First-principles data

With r2SCAN+rVV10 with HSE06 band edges, we obtain for I4/mmm WSi2(001) on F-43m AlP(110) (remark: this method failed a lab check: a barrier's change between two metals on one substrate) an electron barrier of 0.792 eV and a hole barrier of 1.47 eV.
With r2SCAN with HSE06 band edges, we obtain for Be5Au on c-BN(001) (remark: this method failed its lab check) an electron barrier of 2.07 eV and a hole barrier of 3.72 eV.
With r2SCAN+rVV10 with HSE06 band edges, we obtain for the Nb(110) [Im-3m]/ZnS(110) [F-43m] contact (remark: this method failed a lab check: a barrier's change between two metals on one substrate) an electron barrier of 0.811 eV and a hole barrier of 2.59 eV.
With r2SCAN+rVV10 with HSE06 band edges, we obtain for the Ta(110) [Im-3m]/CaGa2As2(11-20) [R-3m] contact, coincidence cell 2 (remark: this method failed a lab check: a barrier's change between two metals on one substrate) an electron barrier of 0.713 eV and a hole barrier of -0.310 eV.
Calculations on In2AsP covered by amorphous Ga2O3 with r2SCAN with hybrid band edges (remark: a learned potential made the glass; this method failed its lab check) yield an electron barrier of 0.741 eV and a hole barrier of 3.202 eV.
With r2SCAN+rVV10 with HSE06 band edges, we obtain for Ta(110)/SrO(001) an electron barrier of 0.66 eV.
Calculations on a film of ZrOs on GaN(000-1) with r2SCAN with HSE06 band edges (remark: this method failed its lab check) yield an electron barrier of 1.03 eV and a hole barrier of 2.12 eV.
With r2SCAN+rVV10 with HSE06 band edges, we obtain for R32 Ni3S2(10-11) on P63/mmc BaAgP(10-10) (remark: this method failed a lab check: a barrier's change between two metals on one substrate) an electron barrier of 0.977 eV and a hole barrier of -0.242 eV.